DFT results

compound; symmetry; method; result
trigonal Ca2PdPtO6; No. 149; LAK; unit cell volume (10 atoms) 139.4 Å³
hexagonal CoCu; No. 187; PET-OMat-S (machine-learned potential); "unit cell volume 22.69 Å³; number of atoms in the cell 2; volume per atom 11.35 Å³"
cubic Lu3PbS4; No. 221; SevenNet-0 (machine-learned potential); "unit cell volume (Z = 1) 172.2 Å³; volume per atom 21.53 Å³"
MnFeSiN3; P21; r²SCAN; unit cell volume (Z = 2) 130.1 Å³